r2SCAN run on V3Pd12Al [P4/mmm] finished: E_form = -0.37 eV/atom